At the r²SCAN level, MoFeIr2 (No. 47) (remark: not the ground state) shows a net moment per formula unit of 2.79 μB.

At the r²SCAN level, YbLu3AlSiO9 (P21/c) shows a net moment per formula unit of 0.00 μB.

According to TASK, cobalt niobate (CoNb2O6) (No. 12) (remark: other calculations of this phase find no net moment) has a net moment per formula unit of 3.00 μB.

According to r²SCAN, VAu4 (No. 12) has a net moment per formula unit of 0.00 μB.

At the r²SCAN level, Ni6Ag3Cd2In13 (P3m1) shows a net moment per formula unit of 0.00 μB.

According to r2SCAN+rVV10, GaAsSe4 (I-4) has a net moment per formula unit of 0.00 μB.

At the HSE12s level, Nb2IrCo (No. 166) (remark: another spin order may be lower) shows a net moment per formula unit of 0.86 μB.

According to PBE0, BaMgO2 (P3121) has a net moment per formula unit of 0.00 μB.

According to r²SCAN, SmAu4Hg2 (I4/mmm) (remark: 4f moments left out) has a net moment per formula unit of 0.00 μB.

At the r²SCAN level, Co2IrPd (No. 166) shows a net moment per formula unit of 4.94 μB.

According to r²SCAN, KGe2N3 (No. 36) has a net moment per formula unit of 0.00 μB.

At the r2SCAN+rVV10 level, Hg2AuAlTe4 (I-42m) shows a net moment per formula unit of 0.00 μB.

At the r²SCAN level, CaZn2N2 (No. 164) shows a net moment per formula unit of 0.00 μB.

According to r²SCAN, BaMn2Sb2 (No. 69) (remark: doubtful: it relaxed to a cell whose proportions differ from the given one's by over 8%; another spin order may be lower) has a net moment per formula unit of 9.35 μB.

At the r2SCAN+rVV10 level, lithium carbonate (Li2CO3) (No. 8) shows a net moment per formula unit of 0.00 μB.

According to r2SCAN+rVV10, LiLa2Te3 (No. 71) has a net moment per formula unit of 0.00 μB.